## ordered GaSn₀.₅Ge₀.₅O₄B (P2₁/m, no. 11), gap: G0W0
G0W0@r2SCAN results
calculated lowest direct QP bandgap (G0W0, before subtracting the exciton binding energy): 5.17 eV